Calculated properties

As measured, Cr (Im-3m) at ambient pressure has a bulk modulus of 160.2 GPa. Within PBEsol, cubic Cr in Im-3m, cubic (at 8 GPa) is found to have an incompressibility of 318 GPa. Within PBEsol, tetragonal TaTiC2 in P4/nmm, tetragonal (2 + 2 superlattice) is found to have a bulk resistivity at room temperature of 16 μΩ cm. tetragonal UCoP2 in P4/nmm, tetragonal was studied in r²SCAN, where its atomic volume equals 16 Å^3/atom. tetragonal Y2Pt2Tl in P4/mbm, tetragonal was studied in r²SCAN, where its atomic volume equals 22 Å^3/atom. Within r²SCAN, cubic Li2NiOsH6 in Fm-3m, cubic is found to have a formation enthalpy of -0.2 eV per atom. In the lab, NdAl3(BO3)4 (R32) shows a density of 4.15 g/cm³ (huntite, from lattice constants). huntite-type NdAl3(BO3)4 was studied in PBE, where its density equals 4.04 g/cm³ and its decomposition energy (negative if stable) equals 6 meV per atom. Within rev-vdW-DF2, Bi3Al2Te3I2Br7 in Cm is found to have a net magnetic moment μ of 0.0 μB/atom. monoclinic RbSeO2F in Cc, monoclinic was studied in r²SCAN, where its atomic volume equals 18 Å^3/atom. Within LDA, orthorhombic Si3GeSn2 (100) in Imm2, orthorhombic (4.1 Å film, hydrogen-capped) is found to have a surface IP of 4.8 eV. cubic TiIrBi in F-43m, cubic was studied in r2SCAN+rVV10, where its largest principal effective mass of holes equals 0.88 m_e, its energy separation between the highest and second-highest valence bands at the VBM k-point equals 0.00 eV, its closest approach in energy of the next band to the lowest conduction band in the vicinity of the CBM equals 0.38 eV, its minimum VB1–VB2 splitting over states near the VBM equals 0.00 eV and its larger of the average electron and hole effective masses equals 0.88 m_e. Within PBEsol, InAl3As2N2 in C2 (remark: doubtful) is found to have a hole effective mass mh* harmonically averaged over directions of 1.606 m_e. orthorhombic Hf3O4F4 in Cmmm, orthorhombic was studied in an optimally tuned hybrid (PBE-based), where its tuned short-range exact-exchange mixing parameter equals 29.6 % and its quadratic spread of the Wannier function used to tune the functional equals 1.07 Å². orthorhombic ZnBe4S5 in Imm2, orthorhombic (temperature: 300, bands: hse06, carriers: holes, doping: 19) was studied in AMSET (r2SCAN's bands fitted to HSE06's, with spin-orbit coupling), where its AMSET hole mobility along the second-best axis at room temperature equals 69 cm2/V·s, its ratio of POP to total scattering rate for holes in the pristine crystal at room temperature equals 81 %, its hole POP scattering rate at room temperature (undoped crystal) equals 19.8 per ps, its p-type conductivity at p = 10¹⁹ cm⁻³ and 300 K (AMSET) equals 62 S/cm and its Seebeck coefficient calculated with AMSET at room temperature and a hole concentration of 10¹⁹ cm⁻³ equals 309 μV K⁻¹. AlVO4 in P2/c was studied in HSE06, where its calculated band-gap energy equals 2.8 eV. Within r²SCAN, Ti2CdC MAX phase is found to have an atomic volume of 15 Å^3/atom. Within PET-OMAD-S (machine-learned potential), delafossite CuAlO2 in R-3m, rhombohedral (-0.5% biaxial strain in the (0001) plane) is found to have an elastic strain energy of 0.553 meV per atom and an avg. in-plane stress (+ = tension) of -1.784 GPa.